Computed values

* Al1 Cu1 Mg3 Te5 in #21: r²SCAN+rVV10 magnetic moment 0.0 μB per atom
* F12 Fr2 Li1 Pd3 in #166: r²SCAN avg. Bader charge (Fr) 0.96 e, avg. Bader charge (Li) 0.93 e, avg. Bader charge (Pd) 1.62 e, avg. Bader charge (F) -0.64 e
* LiGeTaO5 in C2/c: r²SCAN electron effective mass for density of states calculations 2.3 mₑ, conduction-band effective DOS at 300 K 8.8e+19 cm^-3, CB1–CB2 separation 0.15 eV, effective hole mass 3.5 mₑ, m_dh* 8.1 mₑ, effective density of states for holes at T = 300 K 5.8e+20 cm^-3
* RbKUS4 in Cmcm: HSE06 theoretical minimum direct band gap 1.35 eV, bandgap calculated with spin–orbit coupling (SOC) 0.96 eV, theoretical SOC-corrected minimum direct gap 0.96 eV